First-principles data

r2SCAN+rVV10 shifted to the HSE06 gap predicts that LiSeH·H$_2$O (C2/m) has a refractive index at long wavelengths of 1.79, an electronic permittivity of 3.22, a refractive index at 589 nm of 1.84, a birefringence at long wavelengths of 0.111, a birefringence at 589 nm of 0.125 and a Abbe number of 26. r2SCAN+U shifted to the HSE06 gap gives K$_2$SrNi(NO$_2$)$_6$ (Fm$\bar{3}$) a refractive index at long wavelengths of 1.67, an electronic permittivity of 2.80, a refractive index at 589 nm of 1.70, a Abbe number of 32, an onset of direct absorption at 1 per μm of 3.90 eV and a calculated onset above band gap of 0.11 eV. r2SCAN+rVV10 shifted to the HSE06 gap gives AsTe (C2) a refractive index at long wavelengths of 3.70, an electronic permittivity of 13.7, a refractive index at 589 nm of 4.80, a birefringence at long wavelengths of 1.386, a birefringence at 589 nm of 2.585 and an onset of direct absorption at 1 per μm of 1.42 eV. r2SCAN shifted to the HSE06 gap gives Na$_2$AgHgF$_8$ (P$\bar{1}$) a refractive index at long wavelengths of 1.73, an electronic permittivity of 3.00, a refractive index at 589 nm of 1.81, a birefringence at long wavelengths of 0.446, a birefringence at 589 nm of 0.537 and an onset of direct absorption at 1 per μm of 2.94 eV. r2SCAN shifted to the HSE06 gap gives AgV$_2$F$_{11}$ (I4/mcm) a refractive index at long wavelengths of 1.84, an electronic permittivity of 3.39, a refractive index at 589 nm of 1.98, a birefringence at long wavelengths of 0.038, a birefringence at 589 nm of 0.055 and a Abbe number of 5.2. r2SCAN+U shifted to the HSE06 gap predicts that CsNiPO$_4$·6H$_2$O (F$\bar{4}$3m) has a refractive index at long wavelengths of 1.52, an electronic permittivity of 2.30, a refractive index at 589 nm of 1.53, a Abbe number of 77, an onset of direct absorption at 1 per μm of 6.48 eV and a calculated onset above band gap of 0.15 eV. r2SCAN+rVV10 shifted to the HSE06 gap predicts that NaSr$_2$Cd$_2$Sb$_3$ (Pnma) has a refractive index at long wavelengths of 3.41, an electronic permittivity of 11.6, a refractive index at 589 nm of 4.16, a birefringence at long wavelengths of 0.083, a birefringence at 589 nm of 0.140 and an onset of direct absorption at 1 per μm of 1.03 eV. r2SCAN+rVV10 shifted to the HSE06 gap predicts that IrAt$_3$ (C2/m) has a refractive index at long wavelengths of 2.97, an electronic permittivity of 8.81, a refractive index at 589 nm of 3.81, a birefringence at long wavelengths of 0.187, a birefringence at 589 nm of 0.376 and an onset of direct absorption at 1 per μm of 1.96 eV. r2SCAN+U shifted to the HSE06 gap gives Cu$_2$GaCrO$_4$ (P$\bar{3}$m1) a refractive index at long wavelengths of 2.29, an electronic permittivity of 5.26, a refractive index at 589 nm of 2.41, a birefringence at long wavelengths of 0.218, a birefringence at 589 nm of 0.280 and a Abbe number of 15. r2SCAN+rVV10 shifted to the HSE06 gap gives KZnSb (P$\bar{6}$m2) a refractive index at long wavelengths of 2.95, an electronic permittivity of 8.73, a refractive index at 589 nm of 3.32, a birefringence at long wavelengths of 1.074, a birefringence at 589 nm of 1.376 and an onset of direct absorption at 1 per μm of 1.42 eV. r2SCAN+rVV10 shifted to the HSE06 gap gives Na3Pm2BiSe6 (C2/m) a refractive index at long wavelengths of 2.59, an electronic permittivity of 6.73, a refractive index at 589 nm of 2.82, a birefringence at long wavelengths of 0.161, a birefringence at 589 nm of 0.222 and a Abbe number of 8.8. r2SCAN+rVV10 shifted to the HSE06 gap gives C$_8$H$_{14}$F$_2$O$_5$ (P$\bar{1}$) a refractive index at long wavelengths of 1.53, an electronic permittivity of 2.34, a refractive index at 589 nm of 1.54, a birefringence at long wavelengths of 0.025, a birefringence at 589 nm of 0.025 and a Abbe number of 82. r2SCAN+U+rVV10 shifted to the HSE06 gap gives Cs2MnVBr6 (Fm-3m) a refractive index at long wavelengths of 1.88, an electronic permittivity of 3.52, a refractive index at 589 nm of 1.92, a Abbe number of 29, an onset of direct absorption at 1 per μm of 4.63 eV and a calculated onset above band gap of 1.56 eV. r2SCAN+rVV10 shifted to the HSE06 gap gives Ta$_3$TeI$_4$Cl$_3$ (P3m1) a refractive index at long wavelengths of 2.68, an electronic permittivity of 7.16, a refractive index at 589 nm of 2.58, a birefringence at long wavelengths of 0.384, a birefringence at 589 nm of 0.161 and an onset of direct absorption at 1 per μm of 1.54 eV. r2SCAN+rVV10 shifted to the HSE06 gap gives PtGe2Te2S2 (C2/m) a refractive index at long wavelengths of 4.00, an electronic permittivity of 16.0, a refractive index at 589 nm of 4.97, a birefringence at long wavelengths of 1.223, a birefringence at 589 nm of 1.938 and an onset of direct absorption at 1 per μm of 1.15 eV. r2SCAN shifted to the HSE06 gap predicts that CsSrScF$_6$ (Imma) has a refractive index at long wavelengths of 1.46, an electronic permittivity of 2.12, a refractive index at 589 nm of 1.46, a birefringence at long wavelengths of 0.025, a birefringence at 589 nm of 0.026 and a Abbe number of 86.